First-principles data

When Mo₄TiSe₈Te₂ (P3m1, #156) is calculated with vdW-DF-C09, the density of states within about 0.4 eV of the Fermi level is 0.514 states/eV per atom.
When a Zn substitutional on Mg (Zn_Mg) (5-fold site) in magnesium silicide (Mg₅Si₃) (I4/mcm, #140) (1 of 40 replaced) is calculated with LDA (remark: doubtful: the cells may differ in a second way, such as a distortion that only some of them made, so their differences needn't come from the stated change), the density of states within about 0.4 eV of the Fermi level is 0.337 states/eV per atom.